Computed values

compound; space group; theory; magnetic ions' share of the states at the poorer edge of the gap by DMFT, taken as 0 if there is no gap or a wide band sets it [%]; mean lasting moment of the Mn atoms by DMFT [μB]
LiMn4N4; I4/m; PBEsol+DMFT at 600 K; 0.00; 2.80